Computed values

hexagonal Pt2Ge (P63/mmc), at the lattice parameters of Co2Ge
functional: DFT (PBE)
average nearest-neighbour interatomic distance: 2.374 Å
average Pt-site bond length (first coordination sphere): 2.569 Å

cubic AlPt (Pm-3m), at the lattice parameters of ScPt
functional: DFT (PBEsol)
average nearest-neighbour interatomic distance: 2.824 Å
avg. NN distance at the Al site (8 neighbors): 2.824 Å